Computed values

We ran HSE06 on Ba3La4O9 (R3) and found that its computed bandgap energy is 4.38 eV. We ran PBE0-1/3 on Ca4Sn2S3O5 (Pm) and found that its computed bandgap energy is 3.20 eV. When ZrNiAs (P6_3/mmc) is calculated with HSE06, the computed bandgap energy is 0.00 eV. We ran HSE06 on C6H18CoHgN4S5Sb2 (P-1) and found that its computed bandgap energy is 2.79 eV. When InAl3P3As (Amm2) is calculated with DD-r2SCANH, the computed bandgap energy is 2.32 eV. When Cs4Th3PuS8 (R-3m) is calculated with HSE06, the computed bandgap energy is 0.00 eV. We ran r2SCAN+rVV10 on Tl3Y3SnS8 (R-3m) and found that its computed bandgap energy is 0.23 eV. We ran HSE06 on Cs3KTe2O8 (P-3m1) and found that its computed bandgap energy is 4.91 eV. We ran LDA on W2N (ditungsten nitride) (P6_3/mmc) (+1.5% biaxial strain in the (10-10) plane) and found that its computed bandgap energy is 0.00 eV. We ran HSE06 on MnP3O9 (manganese tris(metaphosphate)) (P-1) and found that its computed bandgap energy is 3.47 eV. We ran HSE06 on Ca6P2NCl3 (C2/m) and found that its computed bandgap energy is 2.57 eV. When Ba2Cu3AgO4 (C2/m) (at 1.5 GPa) is calculated with r2SCANh, the computed bandgap energy is 2.67 eV.